Calculated properties

When PdSiS<sub>3</sub> [C2/m, #12] is calculated with r2SCAN+rVV10, the mean electron mass is 0.55 electron masses. When electrons in Sr3(BO3)2 [R-3c] is calculated with r2SCAN with spin–orbit coupling, the Seebeck coefficient at 600 K (doping 1e+18 per cm³) is -491 μV/K, the Seebeck coefficient at 600 K (doping 1e+19 per cm³) is -295 μV/K and the Seebeck coefficient at 600 K (doping 1e+20 per cm³) is -122 μV/K. When TaNbWMn [P4mm] is calculated with r2SCAN meta-GGA, the bulk modulus is 243 GPa. When KGdPo2 [R-3m] is calculated with r2SCAN+rVV10, the sizes of spin moments (with spin-orbit coupling, Gd) is 7.01 μB. We ran HSE06 hybrid DFT on Li<sub>2</sub>S·5H<sub>2</sub>O [Cmcm, #63] and found that its calculated band gap is 5.36 eV. When FrBa<sub>2</sub>Co<sub>2</sub>F<sub>9</sub> [R3m, #160] is calculated with HSE06 hybrid DFT, the calculated least direct gap is 5.19 eV and the calculated band gap with spin-orbit coupling is 5.13 eV. We ran r2SCAN meta-GGA on ZrNbFe<sub>3</sub>Rh [R3m, #160] and found that its largest atomic moment is 2.68 μB, its magnetisation is 0.00 T, its size of the spin polarisation at Fermi level is 0.00 % and its lead of parallel spins over the best other order is -52 meV per magnetic atom. We ran r2SCAN meta-GGA on Nb<sub>4</sub>N<sub>5</sub> [I4/m, #87] (at 600 K) (remark: metallic, and in good metals electrons carry most of the heat; by r2SCAN, their part is 6.7 W/(m K) at 300 K; the lattice part leaves out scattering by electrons, so may be too high) and found that its lattice thermal conductivity is 6.8 W/(m K), its isotopically pure lattice thermal conductivity is 6.8 W/(m K), its lattice thermal conductivity in 100 nm grains is 4.7 W/(m K), its lattice thermal diffusivity is 2.0 mm²/s, its isochoric heat capacity is 3.40 MJ/(m³ K) and its heat capacity weighted anharmonic linewidth percent of frequency is 2.2. We ran r2SCAN meta-GGA on a Mg<sub>2</sub>Ni<sub>3</sub>P(0001) slab [R-3m, #166] (outermost layer P, subsurface Mg and, on the other side, outermost layer Mg, subsurface 3 Ni) and found that its mean surface energy is 1.42 J/m² and its mean tensile surface stress averaged over directions is 2.1 N/m. When a dilute Cr dopant in C38-type MnAlGe is calculated with r2SCAN meta-GGA (remark: it replaces Mn; with a chemical potential of -0.49 eV for the replaced atom), the heat of solution from its element is -0.33 eV. We ran HSE06 hybrid DFT on InAl2GaP2Sb2 [P1] and found that its lattice constant a is 5.905 Å, its lattice constant b is 5.916 Å, its lattice constant c is 7.176 Å, its density is 4.407 g/cm³, its mean distance to the nearest neighbour is 2.474 Å and its mean distance from P to its 4 nearest neighbours is 2.436 Å. We ran r2SCAN meta-GGA on KNb(PO4)2 [C2/c] and found that its electrons per atom (filled shells, K 3p) is 6.0, its band centre from the valence band top (filled shells, K 3p) is -10.54 eV, its electrons per atom (filled shells, Nb 4d) is 2.5, its band centre from the valence band top (filled shells, Nb 4d) is -4.56 eV, its electrons per atom (filled shells, P 3p) is 1.1 and its band centre from the valence band top (filled shells, P 3p) is -4.80 eV. We ran r2SCAN+U on CuMgF<sub>4</sub> [I4/mcm, #140] and found that its electrons per atom (filled shells, Cu 3d) is 9.1, its band centre from the valence band top (filled shells, Cu 3d) is -2.36 eV, its electrons per atom (filled shells, F 2p) is 5.8 and its band centre from the valence band top (filled shells, F 2p) is -2.69 eV. We ran r2SCAN meta-GGA on MgRh2In2 [Imma] and found that its states at the Fermi level is 0.28 per eV per atom. When rhombohedral YOCl is calculated with r2SCAN+D3(BJ), the calculated smallest direct gap is 5.227 eV. We ran r2SCAN meta-GGA on ordered LaCuSn<sub>0.5</sub>Si<sub>0.5</sub> [P-6m2, #187] and found that its unscreened plasma energy of free electrons is 2.19 eV, its least unscreened plasma energy over polarisations is 0.68 eV, its lowest plasmon is 12.90 eV, its sunlight absorbed by an opaque piece is 51 %, its daylight through a 10 nm film is 35 % and its width of hyperbolic range is 0.00 eV. We ran HSEsol+SOC on AgPt [P4/nmm] (2 + 2 superlattice) and found that its volume is 15.6 Å³ per atom. We ran r2SCAN+rVV10 on TiN(001) on Mo2C(110) (ζ-Fe2N structure) and found that its work of separation is 2.87 J/m², its work of adhesion (at most twice the metal's surface energy) is 2.87 J/m², its contact angle is 52 degrees and its spacing is 1.88 Å. We ran r2SCAN+rVV10 on TlAuCl4 [C2/c] and found that its isochoric specific heat at 298 K is 0.259 J/(g K). We ran SG4 on BaMgRh2N2 [P4/mmm] (on the lattice of CaMgRh2N2) and found that its density of states within about 0.2 eV of the Fermi level is 0.678 states/eV per atom. We ran r2SCAN meta-GGA on ordered V<sub>2</sub>In<sub>0.5</sub>Al<sub>0.5</sub>N [P-6m2, #187] and found that its mean Bader charge (V) is 1.04 e, its mean Bader charge (In) is -0.50 e, its mean Bader charge (Al) is -0.19 e and its mean Bader charge (N) is -1.73 e. When CaY<sub>3</sub>S<sub>4</sub> [I4/mmm, #139] is calculated with r2SCAN meta-GGA, the bulk modulus is 90 GPa. When NbWPt<sub>6</sub> [P4/mmm, #123] is calculated with DFT-LDA (remark: doubtful: it includes the strain energy of another functional's geometry), the energy of formation is -0.30 eV per atom. We ran WC on Ba<sub>2</sub>Ca<sub>2</sub>P<sub>2</sub>O [I4/mmm, #139] and found that its volume is 25.1 Å³ per atom. We ran r2SCAN+rVV10 with HSE06 band edges on Pnma MoO3(100) on F-43m BN(110) and found that its valence offset (film less substrate) is -1.77 eV and its conduction offset (film less substrate) is -4.36 eV. We ran r2SCAN meta-GGA on V<sub>2</sub>FeNi [P4/mmm, #123] and found that its plasma frequency is 4.93 eV, its rms Fermi velocity is 3.17 ×10⁵ m/s, its resistivity times mean free path is 7.16 ×10⁻¹⁶ Ω m², its lowest plasma frequency is 4.71 eV, its highest plasma frequency is 5.04 eV and its resistivity times mean free path along best axis is 6.89 ×10⁻¹⁶ Ω m². We ran r2SCAN meta-GGA on BaFeAl<sub>3</sub> [Pm-3m, #221] (remark: The state that began with all its spins parallel has moments of quite other sizes, and lies 43 meV per spin above this order in r2SCAN, which is far less than in the model. So its spins don't follow the model, and none of these values can be relied on) and found that its mean field temperature is 583 K. We ran DFT (PBEsol) on TiCo<sub>2</sub>NiAl<sub>2</sub> [Amm2, #38] and found that its volume is 11.9 Å³ per atom. We ran r2SCAN+D3(BJ)-ATM on Ba<sub>2</sub>Sr<sub>2</sub>Hg<sub>3</sub>Ga [Pmm2, #25] (1 + 1 superlattice) and found that its volume is 34.3 Å³ per atom. We ran r2SCAN meta-GGA on the (010) surface of Sc6GeTe5 [C2/m] (6.1 Å film) and found that its surface energy is 0.66 J/m². We ran r2SCAN with HSE06 band edges on interstitial In in bixbyite In2O3 [Ia-3] (remark: further charges may be stable) and found that its transition level above valence band (+3/+2) is 2.48 eV and its transition level below conduction band (+3/+2) is 0.11 eV. We ran HSE06 with spin–orbit coupling on p-type transport in BiInTe [Pnma, #62] and found that its highest power factor over relaxation time (300 K) is 6.3 ×10¹⁰ W/(m K² s), its highest power factor over relaxation time (600 K) is 16 ×10¹⁰ W/(m K² s) and its highest power factor over relaxation time (900 K) is 24 ×10¹⁰ W/(m K² s).